Calculated properties

When Hf4CoCu3 intermetallic in No. 25 is calculated with r²SCAN, the density of states at the Fermi energy is 0.72 per eV per atom. We ran r²SCAN on Pr3Si2S8Cl in C2/c and found that its electron effective mass m* is 1.80 mₑ. When MoCo5 intermetallic in No. 189 is calculated with r²SCAN, the fractional change in magnetic moment per fractional change in volume is 1.53 and the K is 219 GPa. When BaMg2IrIn intermetallic in No. 123 is calculated with r²SCAN, the number of electrons in occupied 5p states per Ba atom is 6.0, the normalized first moment of the occupied Ba 5p projected density of states about E_F is -14.42 eV, the number of electrons in occupied 5d states per Ir atom is 8.6, the normalized first moment of the occupied Ir 5d projected density of states about E_F is -2.55 eV, the number of electrons in occupied 5s states per In atom is 1.5 and the normalized first moment of the occupied In 5s projected density of states about E_F is -5.66 eV.